Simulation summary

r2SCAN+rVV10 predicts that GeSe3 (P21/m) has a volume of the conventional unit cell of 197.8 Å³ and a number of formula units Z of 2. r2SCAN+rVV10 gives chlorargyrite (AgCl) a volume of the conventional unit cell (Z = 4) of 166.4 Å³. DFT-PBEsol gives Sr2Pd5AuGa2 (P4mm) a volume of the conventional unit cell of 195.0 Å³ and a number of atoms in the cell of 10. DFT-PBEsol gives TiTa3O8 (No. 10) a volume of the conventional unit cell (12 atoms) of 136.8 Å³. DFT (LDA) predicts that CaAg2In (P4/mmm) has a volume of the conventional unit cell (Z = 1) of 81.88 Å³. DFT (r2SCAN) gives TiRu4Ga5 (No. 129) a volume of the conventional unit cell (20 atoms) of 278.8 Å³. SevenNet-l3i5 (machine-learned potential) predicts that MgCdZnS3 (No. 156) has a volume of the conventional unit cell of 138.5 Å³ and a number of atoms in the cell of 6. vdW-DF2 predicts that zinc blende ZnO has a volume of the conventional unit cell of 104.2 Å³ and a number of atoms in the cell of 8. r2SCAN+rVV10 gives Pd2SbTe (No. 187) a volume of the conventional unit cell of 84.12 Å³, a number of atoms in the cell of 4 and a volume per atom of 21.03 Å³. rVV10 gives UCo2Ge2 (I4/mmm) a volume of the conventional unit cell (Z = 2) of 162.5 Å³ and a volume per atom of 16.25 Å³. MACE-MPA-0 (machine-learned potential) gives orthorhombic NiSi (No. 62) a volume of the conventional unit cell of 96.61 Å³ and a number of formula units Z of 4. PBE+U predicts that spinel CdCr2O4 has a volume of the conventional unit cell (Z = 8) of 662.5 Å³.